With r2SCAN with HSE06 band edges, we obtain for a manganese substitutional on niobium in Wadsley–Roth Nb9O25P (I-4, No. 82) (on the 8g position, fractional coordinates 0.11, 0.22, -0.01) (remark: further charges may be stable; By its imaginary polar vibration the perfect crystal would distort at 0 K, and these numbers are for the undistorted form) a (-/2-) defect level above the top of the valence band of 2.64 eV.
With HSE06, we obtain for a Sb atom occupying an In site in amorphous InGaZnO4 (mean of the individual site values) (remark: this method failed its lab check; a learned potential made the glass; often metastable) a (2+/+) defect level above the top of the valence band of 2.66 eV and a (2+/+) defect level below the bottom of the conduction band of 0.03 eV.
With r2SCAN with HSE06 band edges, we obtain for a magnesium substitutional on scandium in ScYO3 (P6_3cm, No. 185) a (0/-) defect level above the top of the valence band of 1.00 eV and a (0/-) defect level below the bottom of the conduction band of 3.88 eV.
With HSE06, we obtain for Li on Sr's site in Sr2Bi2O2Se3 (C2/m) a (0/-) defect level above the top of the valence band of 0.00 eV and a (0/-) defect level below the bottom of the conduction band of 1.69 eV.
With DD-RSH-CAM, we obtain for an erbium-on-neodymium antisite in Er3NdS6 (P2_1/m, No. 11) (remark: 4f levels left out) a (2+/0) defect level above the top of the valence band of 0.37 eV and a (2+/0) defect level below the bottom of the conduction band of 1.73 eV.
Calculations on S on N's site in P4ON6 (Pnnm) (site 8h at 0.18 0.88 0.3) with DD-RSH-CAM yield a (+/-) defect level above the top of the valence band of 4.50 eV and a (+/-) defect level below the bottom of the conduction band of 3.23 eV.
With HSE06, we obtain for an oxygen-site vacancy in BaPdS2O8 (C2/m, No. 12) (Wyckoff position 8j (0.0, 0.26, 0.31)) (remark: further charges may be stable) a (0/-) defect level above the top of the valence band of 2.83 eV and a (0/-) defect level below the bottom of the conduction band of 0.50 eV.
Calculations on a boron substitutional on germanium in GaBa2GeN (P2_1/m, No. 11) with HSE06 yield a (0/-) defect level above the top of the valence band of 0.37 eV and a (0/-) defect level below the bottom of the conduction band of 0.01 eV.